First-principles data

elpasolite (NH4)2NaCrF6
functional: r²SCAN+U
formation energy: -1.67 eV/atom

GaTaO4 (gallium orthotantalate) (#30)
functional: HSE
formation energy: -2.50 eV/atom

cesium potassium plutonium chloride CsKPuCl6 (#163)
functional: r²SCAN+rVV10
formation energy: -2.25 eV/atom

Na4RhO4 (I4/m)
functional: r²SCAN
formation energy: -1.37 eV/atom

Ca4SiP (#141)
functional: r²SCAN
formation energy: -0.82 eV/atom

Lu3SbO7 (Cmcm)
functional: r²SCAN+rVV10
formation energy: -3.27 eV/atom

CdSc2Ni (P4/mmm)
functional: MACE-MPA-0 (machine-learned potential)
formation energy: -0.40 eV/atom

Hf4BO3 (Pm-3m)
functional: HSE
remark: doubtful: it includes the strain energy of another functional's geometry
formation energy: -1.93 eV/atom

BaSiN2 (#64)
functional: r²SCAN
formation energy: -1.37 eV/atom

Sr2ScO3F (#129)
functional: GGA-PBEsol
formation energy: -3.34 eV/atom

hafnium ruthenium titanium oxide HfRu2TiO8 (#35)
functional: r²SCAN
formation energy: -2.34 eV/atom

BaNi2(AsO4)2 (R-3)
functional: r²SCAN+U
formation energy: -1.84 eV/atom

lanthanum silver mercury silicide LaAg2HgSi (#107)
functional: r²SCAN+SOC
formation energy: -0.39 eV/atom

intermetallic Sc4NiPd2Zn (#166)
functional: r²SCAN
formation energy: -0.66 eV/atom

AlPO4 (aluminum orthophosphate) (#4)
functional: SCAN
remark: doubtful: it includes the strain energy of another functional's geometry
formation energy: -2.95 eV/atom
experiment: AlPO4 (phase not stated): formation enthalpy = -2.9949 eV/atom (single crystal, 298 K)

Pt2ZrO6 (P-31m)
functional: r²SCAN
formation energy: -1.60 eV/atom